Computed values

Compound  Space group  Method  Remark  Result
Hg₂SeTe  Pmc2₁  PET-OMat-S (machine-learned potential)  -  cell volume V 270.6 Å³; number of formula units Z 2; volume per atom 33.83 Å³
iridium monoboride  P6̄m2  r2SCAN  -  cell volume V 21.52 Å³; number of formula units Z 1
Be₄S₃O  P4̄3m  PBEsol  -  cell volume V (Z = 1) 96.41 Å³
HfMn2Zn3  P4/mmm  PET-OMat-S (machine-learned potential)  not the ground state  cell volume V 91.23 Å³; number of atoms in the cell 6
Th2(CN2)N2  P-3m1  r2SCAN  -  cell volume V 114.7 Å³; number of atoms in the cell 7
Ti₄WGa₃  I4/mmm  r2SCAN  -  cell volume V 249.3 Å³; number of atoms in the cell 16; volume per atom 15.58 Å³
lithium tantalate  C2/c  PBE  -  cell volume V 496.0 Å³; number of formula units Z 8
Ba₃ZnO₄  Amm2  HSE06  -  cell volume V 355.0 Å³; number of atoms in the cell 16; volume per atom 22.19 Å³
ZrTiC  C2/m  r²SCAN+SOC  -  cell volume V 182.9 Å³; number of formula units Z 4
TaCoGe  F4̄3m  r2SCAN  -  cell volume V 181.7 Å³; number of formula units Z 4
Rb₂HgBi  Cmcm  HSE06  -  cell volume V (Z = 4) 695.9 Å³
CaAgRhH₆  F4̄3m  PBEsol  -  cell volume V (36 atoms) 329.3 Å³
SrHBr2  Pm  PET-OMAD-S+D3(BJ) (machine-learned potential)  -  cell volume V (8 atoms) 191.7 Å³; volume per atom 23.96 Å³
Li₂AgSn₂  I4₁/amd  PBEsol  -  cell volume V (Z = 4) 410.1 Å³
PbTiO3  Amm2  r2SCAN  -  cell volume V 125.7 Å³; number of formula units Z 2
NaW₃Se₃  P6₃/m  r²SCAN+rVV10  -  cell volume V 293.2 Å³; number of atoms in the cell 14; volume per atom 20.94 Å³
Ag₇InSn₂  C2/m  GAM  -  cell volume V (20 atoms) 413.7 Å³
K₃ZnPH₂  R3m  r2SCAN  -  cell volume V (hexagonal axes, 21 atoms) 494.1 Å³
HfTa₂C₃  P3̄m1  PBE  -  cell volume V 68.64 Å³; number of formula units Z 1
TiMoTe₄  Pmn2₁  r²SCAN+D4  -  cell volume V (Z = 2) 331.1 Å³
MgScZnSn  F-43m  PBEsol  -  cell volume V (Z = 4) 318.7 Å³
LuCuC  P4₂/mmc  PET-OMat-S (machine-learned potential)  -  cell volume V (Z = 2) 90.22 Å³
BaInGeH  P3m1  r2SCAN  -  cell volume V (Z = 1) 95.80 Å³; volume per atom 23.95 Å³
AgCa₂GaTe₄  I4̄2m  MACE-MPA-0 (machine-learned potential)  -  cell volume V 618.2 Å³; number of atoms in the cell 16
CaMgCu  Pbcm  PBEsol  -  cell volume V (12 atoms) 268.0 Å³
delta-WN  P-6m2  PBE  -  cell volume V (2 atoms) 20.75 Å³; volume per atom 10.37 Å³
Co2Si3  P-3m1  PET-OMat-S (machine-learned potential)  -  cell volume V 59.92 Å³; number of formula units Z 1
PbMg3SSe3  Pmm2  PET-OMat-S (machine-learned potential)  -  cell volume V 229.5 Å³; number of formula units Z 1; volume per atom 28.69 Å³
AsSe  Fm-3m  PBEsol  -  cell volume V 166.7 Å³; number of atoms in the cell 8
Zr₄Tc  I4/m  r2SCAN  -  cell volume V 210.8 Å³; number of formula units Z 2
iron(III) oxide  C2/m  r²SCAN+U  -  cell volume V 875.2 Å³; number of formula units Z 16
Mg₂Y₂HgAu₃  I4mm  r2SCAN  -  cell volume V 335.1 Å³; number of atoms in the cell 16